Calculated properties

Hf₄Ti₂SiGe₃ [Amm2], +1.2% uniaxial deformation along [100] by BLYP → density of states within about 0.2 eV of the Fermi level 0.946 states/eV per atom
V2W2CN3 [Pmm2] by r2SCAN+SOC → density of states within about 0.2 eV of the Fermi level 0.287 states/eV per atom
Zr₄GeSb [P4/mcc] by r2SCAN → mean Bader basin volume (Zr) 19.5 Å³, mean Bader basin volume (Ge) 23.1 Å³, mean Bader basin volume (Sb) 27.1 Å³
Cd3Mg2STe4 [Imm2] by HSE06 → electron effective mass 0.16 m_e